Simulation summary

r2SCAN+D4 run on gold monoiodide (AuI) (P42/ncm) finished: energy per unit area required to peel a layer from the bulk = 13.4 meV Å⁻²
r2SCAN+D4 run on MoAs2O7 (P21/c) finished: energy per unit area required to peel a layer from the bulk = 18.38 meV Å⁻²
r2SCAN+rVV10 run on Ba2Sc2P2O (I4/mmm) finished: energy per unit area required to peel a layer from the bulk = 42.1 meV Å⁻², layer exfoliation energy (ΔE_exf) = 107 meV atom⁻¹, monolayer DOS at EF = 0.66 per eV per atom, Φ_monolayer = 2.83 eV, net magnetisation M of the isolated layer = 0.58 μB per formula unit
r2SCAN+rVV10 run on TlBaSBr (R3m) finished: energy per unit area required to peel a layer from the bulk = 23.1 meV Å⁻², layer exfoliation energy (ΔE_exf) = 102 meV atom⁻¹, exfoliation energy without layer relaxation = 30.6 meV Å⁻², exfoliation energy from a more stable stacking = 24.6 meV Å⁻²
r2SCAN+rVV10 run on ScSnSe3 (Cmc21) finished: energy per unit area required to peel a layer from the bulk = 15.8 meV Å⁻², layer exfoliation energy (ΔE_exf) = 42 meV atom⁻¹, exfoliation energy from a more stable stacking = 17.1 meV Å⁻², monolayer DOS at EF = 0.18 per eV per atom, Φ_monolayer = 5.52 eV
r2SCAN+U+rVV10 run on Mg4NiO4(OH)2 (P-3m1) finished: energy per unit area required to peel a layer from the bulk = 40.4 meV Å⁻²
r2SCAN+D4 run on TiTe3 (P21/m) finished: energy per unit area required to peel a layer from the bulk = 20.5 meV Å⁻², E_exf (no vdW term) = 7.59 meV Å⁻²
r2SCAN+U+rVV10 run on Co2TeO6 (R-3) finished: energy per unit area required to peel a layer from the bulk = 22.3 meV Å⁻²